Ce3 Cs2 S6 in C2/m was studied in r2SCAN+rVV10, where its mean Bader basin volume (Cs) equals 38.5 Å³, its mean Bader basin volume (Ce) equals 19.8 Å³ and its mean Bader basin volume (S) equals 34.7 Å³.
LaNiPdSn2 in P4/nmm was studied in r²SCAN, where its nearest neighbours (Ni–Sn) equals 2.51 Å, its nearest neighbours (Pd–Sn) equals 2.69 Å and its nearest neighbours (La–Sn) equals 3.41 Å.
Bi2 O1 Se2 in Cmc2<sub>1</sub> was studied in r2SCAN+rVV10 and r2SCAN, where its elastic constant (C11) equals 98.8 GPa, its elastic constant (C12) equals 32.0 GPa, its elastic constant (C13) equals 27.4 GPa, its elastic constant (C22) equals 61.8 GPa, its elastic constant (C23) equals 42.3 GPa and its elastic constant (C33) equals 56.2 GPa.
Within r²SCAN, a random alloy of Cd0.9Mg0.1CN2 in R-3m is found to have an energy of formation of -0.09 eV per atom.
Nb1 Ni1 in P4/nmm was studied in HSE, where its lowest optical phonon at the zone centre (negative if imaginary) equals 168.4 cm⁻¹.
Ti4Mn4H in I4/mmm (double counting: fixed, bands: r2scan, kelvin: 600) was studied in r2SCAN+DMFT at 600 K with a fixed double counting, where its magnetic ions' share of the states at the poorer edge of the gap by DMFT, taken as 0 if there is no gap or a wide band sets it equals 0.00 %.
Al1 Ir2 Mg2 in Immm was studied in r²SCAN, where its states at the Fermi level equals 0.34 per eV per atom.
Cu5 Ga2 Ni1 in Pbam was studied in r²SCAN, where its nearest neighbours (Ni–Ga) equals 2.49 Å, its nearest neighbours (Cu–Cu) equals 2.54 Å and its nearest neighbours (Cu–Ga) equals 2.54 Å.
Within OFR2, Cu1 Ru2 Sc3 in P4/mmm is found to have a computed band gap of 0.00 eV.
Within r²SCAN, Al2 Hf1 Zn1 in P4/mmm is found to have a nearest neighbours (Hf–Al) of 2.84 Å and a nearest neighbours (Zn–Al) of 2.84 Å.
Within PBEsol with spin–orbit coupling, HP-LaPtSn is found to have a highest phonon energy of 22 meV.
Se-Ge-As glass (31 at.% Ge and 28 at.% As, balance Se) was studied in r2SCAN+rVV10 (remark: a learned potential made the glass), where its electronic dielectric constant equals 9.71 and its static dielectric constant equals 14.0.
Within r2SCAN+rVV10, Ni1 Te1 V1 in P-3m1 is found to have an interband ε2 (0.5 eV) of 47, an interband ε2 (0.75 eV) of 17, an interband ε2 (1 eV) of 18, an interband ε2 (1.25 eV) of 16, an interband ε2 (1.5 eV) of 19 and an interband ε2 (2 eV) of 18.
Bi<sub>2</sub>OS<sub>2</sub> (001) [P4/nmm] on Cu<sub>2</sub>ZnGeTe<sub>4</sub> (001) [I-4] was studied in r2SCAN+rVV10, where its work of separation equals 0.38 J/m² and its shortest distance across equals 2.30 Å.
Within r²SCAN, In1 N3 Zr4 in P6<sub>3</sub>/mmc is found to have a resistivity times mean free path along worst axis of 32.7 ×10⁻¹⁶ Ω m².
Ni3 P4 Rh1 Y2 in P-4m2 was studied in r²SCAN, where its magnetisation equals 0.034 T and its spin polarisation at Fermi level equals -6 %.
Within an optimally tuned hybrid (PBE-based, with a spin-orbit correction), Ba4Al6O13 in P63mc is found to have a computed excess of the least direct gap over the band gap, by the optimally tuned hybrid of 0.00 eV.
Mn1 O6 Sr2 W1 in P2<sub>1</sub>/c (at 300 K) was studied in r2SCAN+U, where its lattice thermal conductivity (a) equals 2.8 W/(m K), its lattice thermal conductivity (b) equals 2.6 W/(m K) and its lattice thermal conductivity (c) equals 3.1 W/(m K).
P5 Tm1 in P2<sub>1</sub>/m was studied in r²SCAN, where its elastic constant (C11) equals 125 GPa, its elastic constant (C12) equals 37.2 GPa, its elastic constant (C13) equals 32.9 GPa, its elastic constant (C22) equals 184 GPa, its elastic constant (C23) equals 35.7 GPa and its elastic constant (C33) equals 155 GPa.
Ca5 Ga6 in Cmmm was studied in r²SCAN, where its elastic constant (C11) equals 99.5 GPa, its elastic constant (C12) equals 18.8 GPa, its elastic constant (C13) equals 36.9 GPa, its elastic constant (C22) equals 80.2 GPa, its elastic constant (C23) equals 36.2 GPa and its elastic constant (C33) equals 30.4 GPa.
Within r2SCAN with spin–orbit coupling, Cl1 Cu1 Se2 in P2<sub>1</sub>/c (remark: The undoped crystal's own electrons and holes change the coefficient by 10 μV/K or more up to 10¹⁸ per cm³ at 600 K and up to 10¹⁹ at 900 K, and the second set's often at heavier doping and lower temperature too. Those values, of which some even have their sign reversed, hang on the gap, and on giving electrons and holes the same relaxation time. r2SCAN usually makes a gap too narrow) is found to have a undoped conductivity over relaxation time (best conducting, 600 K) of 0.012 ×10¹⁸ per Ω m s, a undoped conductivity over relaxation time (best conducting, 900 K) of 0.20 ×10¹⁸ per Ω m s, a undoped conductivity over relaxation time (second, 600 K) of 0.0083 ×10¹⁸ per Ω m s, a undoped conductivity over relaxation time (second, 900 K) of 0.13 ×10¹⁸ per Ω m s, a undoped conductivity over relaxation time (third, 600 K) of 0.0059 ×10¹⁸ per Ω m s and a undoped conductivity over relaxation time (third, 900 K) of 0.095 ×10¹⁸ per Ω m s.
Within r2SCAN+rVV10 shifted to the HSE06 gap, C<sub>10</sub>H<sub>15</sub>As<sub>5</sub>Cu<sub>2</sub>FeI<sub>2</sub> in P-1 is found to have a refractive index at long wavelengths of 2.27, an electronic permittivity of 5.15, a refractive index at 589 nm of 2.48, a birefringence at long wavelengths of 0.165, a birefringence at 589 nm of 0.288 and an onset of direct absorption at 1 per μm of 2.70 eV.
Within r²SCAN, w-BN in P6<sub>3</sub>mc (-1% biaxial strain in the (11-20) plane) is found to have a lattice constant a of 2.529 Å, a lattice constant c of 4.170 Å, a density of 3.548 g/cm³, a mean distance to the nearest neighbour of 1.549 Å, a shortest distance from N to its first shell of neighbours of 1.549 Å and a longest distance from N to its first shell of neighbours of 1.562 Å. As measured, unstrained BN (wurtzite, P63mc) has a = 2.55 Å (300 K) and a density of 3.48 g/cm³ (300 K).
Cs2 F6 K1 Mo1 in Fm-3m was studied in r2SCAN+U, where its bulk over shear modulus equals 2.09, its longitudinal sound speed equals 3.80 km/s, its transverse sound speed equals 2.05 km/s, its mean sound speed equals 2.29 km/s, its Debye temperature equals 253 K and its minimum lattice thermal conductivity equals 0.61 W/(m K).
Within GGA-PBEsol, As1 Mg1 Sb1 in I2<sub>1</sub>2<sub>1</sub>2<sub>1</sub> (remark: doubtful) is found to have a static permittivity of 19.9.
In2 S6 Ti1 Zr2 in C2/m was studied in HSE, where its computed band gap equals 0.00 eV.
Within r²SCAN, B2 Nb1 in I4<sub>1</sub>/amd is found to have a resistivity at 300 K of 9.4 μΩ cm. Experiment gives B2 Nb1 (AlB2 type, P6/mmm) a resistivity of 32 μΩ cm (298 K).
the β-In<sub>0.5</sub>Ga<sub>1.5</sub>O<sub>3</sub>–β-In<sub>0.25</sub>Ga<sub>1.75</sub>O<sub>3</sub> heterointerface, coherently strained to (001)-oriented β-In<sub>0.25</sub>Ga<sub>1.75</sub>O<sub>3</sub> was studied in a dielectric-dependent hybrid with spin–orbit coupling, where its electron barrier from the first layer into the second equals 0.127 eV, its computed first layer's gap equals 4.559 eV and its computed second layer's gap equals 4.739 eV.
SrZrTeO6 in P-31c was studied in r²SCAN, where its electron Frohlich coupling equals 3.13, its electron polaron binding equals 186 meV, its electron polaron mass equals 1.7 m_e, its hole Frohlich coupling equals 5.88 and its mean longitudinal polar phonon equals 59 meV.
Within r²SCAN, Ca2 Ge2 Ni1 Rh1 in P-4m2 is found to have an interband ε2 (3 eV) of 9.5 and an interband ε2 (5 eV) of 5.5.
Electron transport in Ba3 Se1 Te2 in Immm was studied in HSE06 with spin–orbit coupling, where its Seebeck coefficient at 900 K (doping 1e+18 per cm³) equals -630 μV/K, its Seebeck coefficient at 900 K (doping 1e+19 per cm³) equals -432 μV/K, its Seebeck coefficient at 900 K (doping 1e+20 per cm³) equals -239 μV/K and its Seebeck coefficient at 900 K (doping 1e+21 per cm³) equals -86 μV/K.
The 193Ir Mössbauer effect in Ir1 La1 Sr1 in P2<sub>1</sub>/m was studied in r²SCAN, where its isomer shift against Ir metal (Ir) equals 2.92 mm/s.